DFT results

Formula & Space group & System & Functional & Remark & Result \\
\hline
orthorhombic Ca2Si & Pnma & B on Si's site & r2SCAN with HSE06 band edges & - & number of unpaired electrons in the 0 charge state 1; number of unpaired electrons in the -1 charge state 0.00 \\
Cr$_4$BiRbO$_{14}$ & No. 14 & V$_\text{O}$, Wyckoff position 4e at (0.13, 0.22, 0.87) & r2SCAN with HSE06 band edges & further charges may be stable & number of unpaired electrons in the +2 charge state 0.00; number of unpaired electrons in the +1 charge state 1 \\
AlN & Fm-3m & P on N's site & r2SCAN with HSE06 band edges & - & number of unpaired electrons in the +1 charge state 1; number of unpaired electrons in the 0 charge state 0.00 \\
InS & R3m & S vacancy, site 3a at 0 0 0.5 & r2SCAN+rVV10 with HSE06 band edges & - & number of unpaired electrons in the 0 charge state 0.00; number of unpaired electrons in the -1 charge state 1 \\
CuCaSF & No. 129 & V$_\text{F}$ & r2SCAN with HSE06 band edges & - & number of unpaired electrons in the +1 charge state 0.00; number of unpaired electrons in the 0 charge state 1 \\
HfBaF$_6$ & No. 67 & F$_\text{i}$ & r2SCAN with HSE06 band edges & - & number of unpaired electrons in the +1 charge state 0.00; number of unpaired electrons in the 0 charge state 1; number of unpaired electrons in the -1 charge state 0.00 \\
Ba4AgAuO6 & Cmcm & Au vacancy & r2SCAN with HSE06 band edges & - & number of unpaired electrons in the +2 charge state 1; number of unpaired electrons in the +1 charge state 0.00; number of unpaired electrons in the 0 charge state 1; number of unpaired electrons in the -1 charge state 2; number of unpaired electrons in the -2 charge state 1; number of unpaired electrons in the -3 charge state 0.00 \\
argyrodite Ag$_8$GeS$_6$ & - & S$_\text{Ge}$ & r2SCAN with HSE06 band edges & further charges may be stable & number of unpaired electrons in the +2 charge state 0.00; number of unpaired electrons in the +1 charge state 1; number of unpaired electrons in the 0 charge state 0.00 \\
BaAlBO$_3$F$_2$ & No. 190 & V$_\text{Al}$ & r2SCAN with HSE06 band edges & - & number of unpaired electrons in the +2 charge state 1; number of unpaired electrons in the +1 charge state 2; number of unpaired electrons in the 0 charge state 3; number of unpaired electrons in the -1 charge state 2; number of unpaired electrons in the -2 charge state 1; number of unpaired electrons in the -3 charge state 0.00 \\
BaGeTeO$_6$ & No. 149 & V$_\text{O}$ & r2SCAN with HSE06 band edges & further charges may be stable & number of unpaired electrons in the +2 charge state 0.00; number of unpaired electrons in the +1 charge state 1; number of unpaired electrons in the 0 charge state 0.00 \\
wolframite-type ScNbO4 & P2/c & F on O's site, site 4g at 0.28 0.39 0.06 & r2SCAN with HSE06 band edges & further charges may be stable & number of unpaired electrons in the +1 charge state 0.00; number of unpaired electrons in the 0 charge state 1 \\
SbPS4 & P-1 & S vacancy, site 2i at 0.2 0.87 0.75 & r2SCAN+rVV10 with HSE06 band edges & further charges may be stable & number of unpaired electrons in the +2 charge state 0.00; number of unpaired electrons in the 0 charge state 0.00; number of unpaired electrons in the -1 charge state 1; number of unpaired electrons in the -2 charge state 0.00 \\
Sr$_2$BaAs$_2$ & No. 164 & Co$_\text{Sr}$ & r2SCAN+rVV10 with HSE06 band edges & - & number of unpaired electrons in the +1 charge state 4; number of unpaired electrons in the 0 charge state 3; number of unpaired electrons in the -1 charge state 2 \\
BaSb2O6 & P-31m & N on O's site & r2SCAN with HSE06 band edges & - & number of unpaired electrons in the +1 charge state 2; number of unpaired electrons in the 0 charge state 1; number of unpaired electrons in the -1 charge state 0.00 \\
MgEr$_2$Se$_4$ spinel & - & Cr$_\text{Mg}$ & r2SCAN+rVV10 with HSE06 band edges & - & number of unpaired electrons in the +2 charge state 2; number of unpaired electrons in the +1 charge state 3; number of unpaired electrons in the 0 charge state 4; number of unpaired electrons in the -1 charge state 5 \\
ErNaO$_2$ & No. 15 & Na$_\text{i}$ & r2SCAN with HSE06 band edges & further charges may be stable & number of unpaired electrons in the +1 charge state 0.00; number of unpaired electrons in the 0 charge state 1 \\
GeAsSe & No. 52 & F$_\text{Se}$ & r2SCAN+rVV10 with HSE06 band edges & - & number of unpaired electrons in the +1 charge state 0.00; number of unpaired electrons in the 0 charge state 1; number of unpaired electrons in the -1 charge state 0.00 \\
Ga$_7$Se$_{10}$ & No. 155 & V$_\text{Se}$, Wyckoff position 9d at (0.59, 0, 0) & r2SCAN+rVV10 with HSE06 band edges & further charges may be stable & number of unpaired electrons in the 0 charge state 0.00; number of unpaired electrons in the -1 charge state 1; number of unpaired electrons in the -2 charge state 0.00 \\
tetragonal PbTiO3 & P4mm & interstitial Ti & r2SCAN with HSE06 band edges & - & number of unpaired electrons in the +4 charge state 0.00; number of unpaired electrons in the +3 charge state 1; number of unpaired electrons in the +2 charge state 0.00; number of unpaired electrons in the +1 charge state 3; number of unpaired electrons in the 0 charge state 0.00 \\
MoMgN$_2$ & No. 194 & Co$_\text{Mg}$ & r2SCAN with HSE06 band edges & - & number of unpaired electrons in the 0 charge state 3; number of unpaired electrons in the -1 charge state 2 \\
AlGaSrS$_4$ & No. 125 & Al$_\text{Ga}$ & r2SCAN with HSE06 band edges & - & number of unpaired electrons in the +1 charge state 1; number of unpaired electrons in the 0 charge state 0.00 \\
InBa$_2$O$_3$F & No. 129 & S$_\text{F}$ & r2SCAN with HSE06 band edges & further charges may be stable & number of unpaired electrons in the 0 charge state 1; number of unpaired electrons in the -1 charge state 0.00 \\
LiMg2RuH7 & P63/mmc & Ru on Mg's site & r2SCAN with HSE06 band edges & further charges may be stable & number of unpaired electrons in the +4 charge state 0.00; number of unpaired electrons in the +3 charge state 1; number of unpaired electrons in the +2 charge state 0.00; number of unpaired electrons in the +1 charge state 1; number of unpaired electrons in the 0 charge state 0.00; number of unpaired electrons in the -1 charge state 1 \\
S$_2$I$_2$O$_{11}$ & No. 14 & O$_\text{i}$ & r2SCAN+rVV10 with HSE06 band edges & - & number of unpaired electrons in the +3 charge state 1; number of unpaired electrons in the +2 charge state 2; number of unpaired electrons in the +1 charge state 1; number of unpaired electrons in the 0 charge state 0.00; number of unpaired electrons in the -1 charge state 1; number of unpaired electrons in the -2 charge state 0.00 \\
α-V$_2$Zn$_2$O$_7$ & No. 15 & Vac$_\text{O}$, 8f site, fractional coordinates 0.22, 0.42, 0.11 & r2SCAN with HSE06 band edges & further charges may be stable & number of unpaired electrons in the +2 charge state 0.00; number of unpaired electrons in the +1 charge state 1 \\
kyawthuite (BiSbO4) & C2/c & Sb on Bi's site & r2SCAN with HSE06 band edges & - & number of unpaired electrons in the +1 charge state 1; number of unpaired electrons in the 0 charge state 0.00 \\
Zn2SnSiP4 & I-4 & As on Si's site & r2SCAN with HSE06 band edges & - & number of unpaired electrons in the +1 charge state 0.00; number of unpaired electrons in the 0 charge state 1; number of unpaired electrons in the -1 charge state 0.00 \\
Al$_2$InSb$_3$ & No. 9 & Al$_\text{i}$ & r2SCAN+rVV10 with HSE06 band edges & further charges may be stable & number of unpaired electrons in the +2 charge state 1; number of unpaired electrons in the +1 charge state 0.00 \\
Hf$_2$ON$_2$ & No. 1 & V$_\text{N}$, on the 1a site, fractional coordinates 0.98, 0.2, 0.92 & r2SCAN with HSE06 band edges & further charges may be stable & number of unpaired electrons in the +3 charge state 0.00; number of unpaired electrons in the +2 charge state 1; number of unpaired electrons in the +1 charge state 0.00 \\
La$_2$SiO$_5$ & No. 15 & V$_\text{O}$, 8f site, fractional coordinates 0.02, 0.09, 0.89 & r2SCAN with HSE06 band edges & further charges may be stable & number of unpaired electrons in the +2 charge state 0.00; number of unpaired electrons in the +1 charge state 1; number of unpaired electrons in the 0 charge state 0.00; number of unpaired electrons in the -1 charge state 1; number of unpaired electrons in the -2 charge state 0.00 \\
TlCdN$_3$O$_6$ & No. 146 & Cd$_\text{Tl}$ & r2SCAN with HSE06 band edges & - & number of unpaired electrons in the +1 charge state 0.00; number of unpaired electrons in the 0 charge state 1; number of unpaired electrons in the -1 charge state 0.00 \\
α-WLa$_2$O$_6$ & - & Zr$_\text{La}$, on the 2a site, fractional coordinates 0, 0.04, 0 & r2SCAN with HSE06 band edges & further charges may be stable & number of unpaired electrons in the +1 charge state 0.00; number of unpaired electrons in the 0 charge state 1 \\